With AMSET (on r²SCAN's bands), we obtain for rock-salt GaN in No. 225 a mobility of electrons in the cell of 662.7 cm²/(V s) and a mobility of holes in the cell of 114.0 cm²/(V s).